Computed values

With r²SCAN, we obtain for Sn6AlGaN2 (space group Amm2) a cell volume V of 410.5 Å³ and a number of formula units Z of 2.
With DFT-LDA, we obtain for Au (space group Fm-3m) a unit-cell volume of 66.18 Å³ and a number of atoms in the cell of 4.
With r²SCAN, we obtain for double perovskite Ba₂InTaO₆ a unit cell volume of 572.8 Å³, a number of formula units Z of 4 and a volume per atom of 14.32 Å³.
Calculations on orthorhombic ordered Sn₀.₁₂₅Si₀.₈₇₅ (space group Cmm2) with GFN1-xTB (tight binding) yield a cell volume (16 atoms) of 388.3 Å³.